DFT results

With AMSET without the carriers' screening of phonons (r2SCAN's bands fitted to HSE06's, with spin-orbit coupling), we obtain for Cd2 Mg1 Sb6 [#98] (temperature: 600, bands: hse06, carriers: holes, doping: 19) a mobility of holes at 600 K by AMSET of 30 cm²/(V s), a mobility of holes at 600 K by AMSET along the second-best axis of 29 cm²/(V s), a share of polar phonons in the pure crystal's scattering of holes at 600 K of 94 %, a rate at which polar phonons scatter holes in the pure crystal at 600 K of 77.2 per ps, a mobility with 10¹⁹ holes per cm³ at 600 K by AMSET of 27 cm²/(V s) and a conductivity with 10¹⁹ holes per cm³ at 600 K by AMSET of 43 S/cm.
With AMSET without the carriers' screening of phonons (r2SCAN's bands fitted to HSE06's, with spin-orbit coupling), we obtain for ordered Mg0.5Zn0.5Te0.5Se0.5 [#160] a mobility of holes at 600 K by AMSET of 28 cm²/(V s), a peak power factor with holes at 600 K by AMSET of 5.5 μW/(cm K²), a Seebeck coefficient with 10¹⁹ holes per cm³ at 600 K by AMSET of 321 μV/K, a peak figure of merit with holes at 600 K for an assumed lattice of 0.28, a mobility of holes at 600 K by AMSET along the second-best axis of 42 cm²/(V s) and a rate at which polar phonons scatter holes in the pure crystal at 600 K of 133.7 per ps.
Calculations on Cu2 Hg1 Te4 Ti1 [#111] (temperature: 600, bands: hse06, carriers: holes, doping: 19) with AMSET without the carriers' screening of phonons (r2SCAN's bands fitted to HSE06's, with spin-orbit coupling) yield a mobility of holes at 600 K by AMSET of 42 cm²/(V s), a mobility of holes at 600 K by AMSET along the second-best axis of 37 cm²/(V s), a share of polar phonons in the pure crystal's scattering of holes at 600 K of 96 %, a rate at which polar phonons scatter holes in the pure crystal at 600 K of 62.0 per ps, a mobility with 10¹⁹ holes per cm³ at 600 K by AMSET of 33 cm²/(V s) and a conductivity with 10¹⁹ holes per cm³ at 600 K by AMSET of 52 S/cm.